Computed values

1. AgBiSnS3 in Pmn21: hybrid DFT (HSE06) calculated direct band gap 1.34 eV
2. LaAu2ZnGe in I4mm: DFT (r2SCAN) shear modulus μ 31.5 GPa, tensile modulus 85 GPa
3. SrCaMg4Sb4 in C2/m: revTPSS (remark: doubtful) electron band mass 0.30 m_0
4. LiCu2TaS4 in P-42m: DFT (r2SCAN) density 4.03 g/cc, energy relative to the most stable decomposition products 16 meV atom⁻¹, cohesive energy E_c 4.57 eV per atom
5. 3C-SiC in F-43m, +1.2% uniaxial strain along [110]: HSE06@PBE calculated minimum direct band gap 5.657 eV; vs experiment: unstrained SiC (3C, F-43m): smallest direct gap = 6.0 eV (298 K)
6. LaPd2P2 in I4/mmm: DFT (r2SCAN) V/N 17.6 Å3/atom
7. KCu2NbSe4 in Ama2, at 4 GPa: SCAN (remark: doubtful) m_h* (harmonic average over directions) 0.913 m_0
8. RhBO3 in R-3c, temperature: 300: DFT (r2SCAN) Γ_4ph/Γ_total of heat-carrying phonons at 300 K (r2SCAN, BTE) 3 %, phonon mean free path at 50% cumulative lattice thermal conductivity at 300 K (BTE, r2SCAN) 153.9 nm
9. BaHg2Tl7 in P4/mmm: r2SCAN+rVV10, for the best-conducting or the mean polarisation lowest plasmon energy (best-conducting or mean polarization) 9.69 eV
10. LiScPb in P63/mmc: DFT (r2SCAN) V/N 20.8 Å3/atom
11. LiBaAs in P-6m2: DFT (LDA) heat of formation -0.98 eV per atom
12. AlB2P3 in Imm2: DFT (PBEsol) shear modulus (VRH average) 93.15 GPa, E_Hill 225.9 GPa, highest Γ-point phonon frequency of the simulation cell 734.2 cm^-1, BP–AlP mixing energy (F-43m endmembers as reference) 176.4 meV atom⁻¹, VRH Poisson's ratio 0.213, Vickers hardness (empirical model) 14.07 GPa